DFT-PBEsol predicts that Ba3MnN3 (barium manganese nitride) [#176] has a conventional cell volume of 304.2 Å³ and a number of atoms in the cell of 14.
DFT-r2SCAN predicts that Ba2Pd5As3 [Ibam] has a conventional cell volume of 848.4 Å³ and a number of formula units Z of 4.